Simulation summary

DFT (r2SCAN) gives RbCuUS3 in Cmcm a mean Bader effective charge QB of Rb of 0.84 e, a mean Bader effective charge QB of Cu of 0.45 e, a mean Bader effective charge QB of U of 2.08 e and a mean Bader effective charge QB of S of -1.12 e. r2SCAN with spin–orbit coupling gives electrons in YAgSeS in P21 a maximum PF/τ at 300 K of 10 ×10¹⁰ W/(m K² s), a maximum PF/τ at 600 K of 35 ×10¹⁰ W/(m K² s) and a maximum PF/τ at 900 K of 63 ×10¹⁰ W/(m K² s). r2SCAN+rVV10 gives the (01-12) facet of CaSn2S2 in P-3m1 a surface energy γ of 0.5 J/m2. rev-vdW-DF2 predicts that VS2 in P-6m2 has an electronic DOS in a window of about ±0.2 eV centered on the Fermi energy of 0.578 states/eV per atom, a spin polarisation near the Fermi level of -31.14 % and a maximum site-projected spin moment of 0.689 Bohr magnetons.